In3Ga2AsSb4 (space group Imm2)
functional: PBEsol
cell volume: 616.8 Å³
number of atoms in the cell: 20
volume per atom: 30.84 Å³

orthorhombic OsY3 (space group Pnma, #62)
functional: r2SCAN
cell volume: 429.9 Å³
number of atoms in the cell: 16

hexagonal FeNi (space group P-6m2, #187)
functional: PBE
cell volume (2 atoms): 22.55 Å³

monoclinic Sn2Sb2O5 (space group P2/m, #10)
functional: r2SCAN+rVV10
cell volume: 281.9 Å³
number of atoms in the cell: 18
volume per atom: 15.66 Å³

Mg2Pd3Ga (space group P-3m1)
functional: PBEsol+SOC
cell volume (Z = 1): 89.74 Å³
volume per atom: 14.96 Å³

rhombohedral HfZrC (space group R3m, #160)
functional: LDA
cell volume (hexagonal axes): 143.5 Å³
number of formula units Z: 3

tetragonal ScMgTe2I (space group I-4m2, #119)
functional: PET-MAD-S 1.6 (machine-learned potential)
cell volume: 350.0 Å³
number of atoms in the cell: 10

Ti3NbAl2C2 (space group P3m1)
functional: r2SCAN
cell volume (8 atoms): 112.1 Å³